Calculated properties

CaMnO2 (R-3m), double counting: following, kelvin: 600 | PBEsol+DMFT at 600 K with no U on the anions | percentage of magnetic-ion-derived states at the poorer edge of the DMFT gap Eg, reported as 0 if Eg is zero or set by a wide band 0.0 %